Calculated properties

HSE06 + spin-orbit coupling run on monoclinic Bi3AsSe3 (P21/m), CB electrons finished: peak relaxation-time-normalized power factor at room temperature with S at least 100 μV K⁻¹ in absolute value = 8.7 ×10¹⁰ W/(m K² s), peak relaxation-time-normalized power factor at 600 K with S at least 100 μV K⁻¹ in absolute value = 26 ×10¹⁰ W/(m K² s)
DFT (r2SCAN) run on orthorhombic LaRh5Ge2 (Immm) finished: average Bader charge of La = 1.61 e, average Bader charge of Rh = -0.45 e, average Bader charge of Ge = 0.31 e